First-principles data

We ran PET-OMat-S (machine-learned potential) on Al6VTa (Cmmm) (-2% biaxial strain in the (010) plane) and found that its energy relative to the unstrained cell is 12.32 meV/atom and its mean in-plane stress, positive in tension is -6.700 GPa.